Calculated properties

[r²SCAN+rVV10] RbTeS3 [P-1, triclinic]: shear modulus = 8.1 GPa, Young's modulus = 20.4 GPa, Poisson ratio = 0.27, density = 3.52 g/cm³, hydrostatic bulk modulus = 11.9 GPa, universal anisotropy index = 3.4
[r²SCAN+rVV10] rock salt yttrium monobismuthide: shear modulus = 37 GPa, Young's modulus = 92 GPa
[r2SCAN] YScPt [P-62m, hexagonal]: shear modulus = 23.0 GPa, Young's modulus = 63.7 GPa, Poisson ratio = 0.39, density = 8.06 g/cm³, hydrostatic bulk modulus = 93.2 GPa, universal anisotropy index = 0.35
[r2SCAN] TaNb6Pt [Pm-3, cubic]: shear modulus = 73.2 GPa, Young's modulus = 196 GPa, Poisson ratio = 0.34, density = 10.9 g/cm³, hydrostatic bulk modulus = 199 GPa, universal anisotropy index = 0.11
[r2SCAN] WBeB [P63/mmc]: shear modulus = 229.8 GPa, Young's modulus = 544 GPa
[r2SCAN] BaMg2F6 [P4/mmm, tetragonal]: shear modulus = 28.8 GPa, Young's modulus = 77.1 GPa, Poisson ratio = 0.34, density = 3.84 g/cm³, hydrostatic bulk modulus = 79.5 GPa, universal anisotropy index = 0.94
[r2SCAN] Ca2Pt7AlAs3 [I-4m2]: shear modulus = 45 GPa, Young's modulus = 122 GPa
[r²SCAN+rVV10] Ba2HfTe2S2 [I4/mmm, tetragonal]: shear modulus = 28.3 GPa, Young's modulus = 71.9 GPa, Poisson ratio = 0.27, density = 5.91 g/cm³, hydrostatic bulk modulus = 50.6 GPa, universal anisotropy index = 1.2
[PBEsol] HfZrOsPdSb2 [R3m, rhombohedral]: shear modulus = 65 GPa, Young's modulus = 171 GPa
[r2SCAN] BiSc(PO4)2 [P-3m1]: shear modulus = 45.7 GPa, Young's modulus = 122 GPa, Poisson ratio = 0.34, density = 4.72 g/cm³, hydrostatic bulk modulus = 124 GPa, universal anisotropy index = 2.5
[r²SCAN+rVV10] BaAuSbTe3 [P21/m]: shear modulus = 19.1 GPa, Young's modulus = 48.5 GPa, Poisson ratio = 0.27, density = 7.06 g/cm³, hydrostatic bulk modulus = 34.2 GPa, universal anisotropy index = 1.2
[r2SCAN] SrPd2Zn3 [Cmcm, orthorhombic]: shear modulus = 26 GPa, Young's modulus = 70 GPa
[r2SCAN] SrGa2SnO6 [R-3, rhombohedral]: shear modulus = 55.7 GPa, Young's modulus = 144 GPa, Poisson ratio = 0.29, density = 5.27 g/cm³, hydrostatic bulk modulus = 108 GPa, universal anisotropy index = 1.8
[r2SCAN] La2Fe2Ge2N [C2/m, monoclinic]: shear modulus = 44 GPa, Young's modulus = 113 GPa
[r2SCAN] CePtSn [P-62m, hexagonal]: shear modulus = 49.3 GPa, Young's modulus = 127 GPa, Poisson ratio = 0.29, density = 10.8 g/cm³, hydrostatic bulk modulus = 102 GPa, universal anisotropy index = 0.08
[r²SCAN+rVV10] Bi2Sn3Te2S4 [R-3m, rhombohedral]: shear modulus = 23 GPa, Young's modulus = 58 GPa
[r2SCAN] Ag5Mg3F12 [P-62m, hexagonal]: shear modulus = 22.2 GPa, Young's modulus = 60.8 GPa, Poisson ratio = 0.37, density = 5.46 g/cm³, hydrostatic bulk modulus = 77.7 GPa
[r2SCAN] HfCoPt2 [P4/mmm]: shear modulus = 115 GPa, Young's modulus = 293 GPa, Poisson ratio = 0.28, density = 17.2 g/cm³, hydrostatic bulk modulus = 217 GPa, universal anisotropy index = 0.33
[r²SCAN+rVV10] beryllium titanate (BeTiO3) [R-3c, rhombohedral]: shear modulus = 131 GPa, Young's modulus = 333 GPa
[r2SCAN] V2CuSb3 [P-4m2]: shear modulus = 70.8 GPa, Young's modulus = 175 GPa, Poisson ratio = 0.23, density = 7.96 g/cm³, hydrostatic bulk modulus = 109 GPa, universal anisotropy index = 0.31
[r2SCAN] Ti2Mn4Al3 [P-3m1, trigonal]: shear modulus = 66.7 GPa, Young's modulus = 161 GPa, Poisson ratio = 0.21, density = 5.15 g/cm³, hydrostatic bulk modulus = 91.1 GPa, universal anisotropy index = 1.4
[r2SCAN] hafnium indium carbide (Hf2InC) [R-3m, rhombohedral]: shear modulus = 93.9 GPa, Young's modulus = 229 GPa, Poisson ratio = 0.22, density = 11.4 g/cm³, hydrostatic bulk modulus = 136 GPa, universal anisotropy index = 0.46 [lab value: Hf2InC (P63/mmc): density = 11.57 g/cm³ (theoretical density from lattice parameters)]
[r2SCAN] CaMg11Pd [C2/m, monoclinic]: shear modulus = 20.4 GPa, Young's modulus = 52.7 GPa, Poisson ratio = 0.29, density = 2.32 g/cm³, hydrostatic bulk modulus = 42.2 GPa, universal anisotropy index = 0.73
[r²SCAN+rVV10] SrSnP2 [P2_12_12_1, orthorhombic]: shear modulus = 24 GPa, Young's modulus = 63 GPa